Computed values

Crystal	Space group	Functional	Unscreened Drude plasma energy [eV]	Minimum unscreened plasma energy over polarizations [eV]	Lowest plasmon energy ħω_pl [eV]	Solar absorptance α_s (opaque) [%]	Visible light transmittance of a 10 nm film [%]	Hyperbolic window width [eV]
Sc2Rh5InSi2	P4/mbm	r²SCAN	3.43	1.56	18.52	45	27	0.00